Computed values

| formula | symmetry | functional | result |
|---|---|---|---|
| Ho3Ir | Pnma | DFT-r2SCAN | ε_2^inter(0.5 eV) 75; ε_2^inter(0.75 eV) 44; ε_2^inter(1 eV) 35; ε_2^inter(1.25 eV) 24; ε_2^inter(1.5 eV) 20; ε_2^inter(2 eV) 17 |
| PdNa6P2 | R-3m, no. 166 | DFT-r2SCAN | computed band gap 0.54 eV |
| ordered BeTe0.5Se0.5 | I-42d, no. 122 | DFT-r2SCAN | maximum polar LO phonon wavenumber 531 cm⁻¹ |
| In2CaTe4 | Cccm, no. 66 | r2SCAN+rVV10 | ΔE(VB1–VB2) 0.00 eV |